G0W0@r2SCAN, before the exciton predicts that rock-salt CaSe (space group Fm-3m) has a calculated G0W0 band gap without excitonic effects of 4.00 eV.
G0W0@r2SCAN, before the exciton gives monoclinic Y2O3 (space group C2/m) a calculated G0W0 band gap without excitonic effects of 6.25 eV.